First-principles data

rutile-structured SiO2(110)–Au(001) interface
functional: r2SCAN+rVV10
remark: this method failed a lab check: a work of adhesion's change between two substrates
work of separation: 0.70 J/m²
work of adhesion (at most twice the metal's surface energy): 0.70 J/m²
contact angle: 120 degrees
lab value: Au on SiO2: work of adhesion 0.246 J/m² (1373 K, liquid metal, in high vacuum, sessile drop)

MnNiPtAl (I-4m2)
functional: DFT-r2SCAN
energy of formation: -0.71 eV/atom